Computed values

compound; symmetry; method; remark; result
GaIr₂Mn; P4/mmm, no. 123; r²SCAN; other calculations of this phase find no net moment; total spin moment 4.38 μB/formula unit
InLiS₂; Pmc2₁, no. 26; PBEsol; -; total magnetic moment 0.00 μB/formula unit